Formula	Symmetry	System	Functional	Longest distance from Co to its first shell of neighbours [Å]	Strain normal to the (001) plane [%]
intermetallic Sc<sub>5</sub>Co	C2/m	-1% biaxial strain in the (001) plane	r2SCAN	2.807	0.849